First-principles data

According to DFT-PBE, Y2Cu9Al8 [R-3m, no. 166] has an enthalpy of formation of -0.35 eV/atom.
According to r²SCAN+rVV10, AuScSe2 [R-3m, no. 166] has a total magnetic moment per atom of 0.00 μB/atom.
At the PBE+D3(BJ) level, GaAl2N3 [P-3m1, no. 164] shows a density of 4.460 g/cm³, a ⟨d_NN⟩ of 1.905 Å, a lattice constant a of 3.299 Å, a cell length c of 13.09 Å and an average distance from the Ga site to its 3 nearest neighbors of 1.905 Å.
At the DFT-r2SCAN level, PdBF7 [P21, no. 4] shows a decomposition energy per F2 released of 1.76 eV per molecule and a mass loss as F2 in the first decomposition step of 7.6 %.
At the r²SCAN+rVV10 level, KAg3S2 [C2/m, no. 12] shows a cell volume per atom of 21.6 Å³ per atom.
At the PBE+D3(BJ) level, a two-dimensional crystal of hexagonal gallium telluride (1L nanosheet) shows a cleavage energy of 0.31 J m-2.
According to a switching path (energies and Berry phases in r²SCAN+rVV10), KH2PO4 [Fdd2] has an intrinsic coercive field of 27.5 MV/cm.
At the r²SCAN+D3(BJ) level, a two-dimensional crystal of MoSTe [R3m, no. 160] (1L nanosheet) shows a cleavage energy of 0.53 J m-2.
At the DFT-PBEsol level, magnesium thioaluminate (MgAl2S4) [I-42m, no. 121] shows a total magnetic moment per atom of 0.00 μB/atom.
At the DFT-r2SCAN level, SrAg2In [Pmma, no. 51] shows a cell volume per atom of 25.0 Å³ per atom.
At the vdW-DF-C09 level, TiCd [P4/nmm, no. 129] ((001) plane strained biaxially by +1%) (remark: doubtful) shows a strain energy of 1.806 meV/atom.
According to DFT-PBEsol, Zr3CS2 [R-3m, no. 166] has a line resistivity at 8 nm linewidth and 300 K (square cross-section) of 39.9 μΩ-cm.